Calculated properties

## NbW3Mo8 in Cmmm
DFT-r2SCAN results
states at the Fermi level: 0.47 per eV per atom

## ScMgCu2 in P4/mmm
DFT-r2SCAN results
states at the Fermi level: 0.51 per eV per atom

## In6Ga2Bi in C2/m
DFT-r2SCAN results
states at the Fermi level: 0.41 per eV per atom

## BaSrSn6 in R-3m
DFT-r2SCAN results
states at the Fermi level: 0.46 per eV per atom

## Mg2Ni3Sn in R-3m
DFT-r2SCAN results
states at the Fermi level: 0.44 per eV per atom

## Sr2ZnPtO6 in R-3
DFT-r2SCAN results
states at the Fermi level: 0.36 per eV per atom

## La2YZrO in P4/mmm
r2SCAN+rVV10 results
states at the Fermi level: 0.64 per eV per atom

## Y2RhIrSi2 in Pmc21
DFT-r2SCAN results
states at the Fermi level: 0.36 per eV per atom

## BaIn2As2 in P63/mmc
r2SCAN+rVV10 results
states at the Fermi level: 0.002 per eV per atom

## SrCa2ScSe4 in P2/m
r2SCAN+rVV10 results
states at the Fermi level: 0.34 per eV per atom

## Sc7Sb2Te2 in Imm2
DFT-r2SCAN results
states at the Fermi level: 0.69 per eV per atom

## NiPSe in P213
DFT-r2SCAN results
states at the Fermi level: 0.54 per eV per atom

## NiRuP in P4/nmm
DFT-r2SCAN results
states at the Fermi level: 0.41 per eV per atom

## SrY2Mg9 in R-3m
DFT-r2SCAN results
states at the Fermi level: 0.74 per eV per atom

## Ni7Sn2SiP2 in I4/mmm
DFT-r2SCAN results
states at the Fermi level: 0.30 per eV per atom

## CaTiNi2 in P4/mmm
DFT-r2SCAN results
states at the Fermi level: 0.69 per eV per atom

## VFePdPt in I-4m2
DFT-r2SCAN results
states at the Fermi level: 0.63 per eV per atom

## La2Ni12P5 in P21/m
DFT-r2SCAN results
states at the Fermi level: 0.67 per eV per atom

## ScSbTe in I4/mmm
r2SCAN+rVV10 results
states at the Fermi level: 0.11 per eV per atom

## V2FeGe in P21/m
DFT-r2SCAN results
states at the Fermi level: 0.51 per eV per atom

## TiRhCuZn in F-43m
DFT-r2SCAN results
states at the Fermi level: 0.82 per eV per atom

## Zr11Os4 in Fm-3m
DFT-r2SCAN results
states at the Fermi level: 0.80 per eV per atom

## La2RuSn2 in C2/m
DFT-r2SCAN results
states at the Fermi level: 0.69 per eV per atom

## MnFe5Al4 in Pmm2
DFT-r2SCAN results
states at the Fermi level: 0.47 per eV per atom